Calculated properties

CrAsSe (space group #198) by PBE → unit cell volume (Z = 4) 229.8 Å³, volume per atom 19.15 Å³
Ni₂Ti₂B₃C₂ (space group #139) by PBE → unit cell volume 176.9 Å³, number of atoms in the cell 18
NiPtFe₂ (space group #65) by PET-OMat-S (machine-learned potential) → unit cell volume 101.8 Å³, number of formula units Z 2
InAlS2Se (space group Cmc21) by rev-vdW-DF2 → unit cell volume (20 atoms) 472.6 Å³
AsTeS₂ (space group #1) by r2SCAN → unit cell volume 253.7 Å³, number of atoms in the cell 8
Al₇As₂Sb₅ (space group #160) by HSE06 → unit cell volume (hexagonal axes, 42 atoms) 1154 Å³
1T-ZrS2 (space group P-3m1) by PET-OMATPES (a learned potential that was trained on r2SCAN), at its own relaxed structure and not DFT's → unit cell volume 72.42 Å³, number of formula units Z 1
Ru₄Y₈N₃ (space group #123) by r2SCAN+rVV10 → unit cell volume (15 atoms) 272.7 Å³